With HSE06+SOC, we obtain for Mo2CuBiO8 in No. 1 a undoped carriers of each sign (900 K) of 3.5e+16 per cm³.
Calculations on Ca3Ge2P4 in No. 14 with HSE06+SOC yield a undoped carriers of each sign (900 K) of 1.9e+16 per cm³.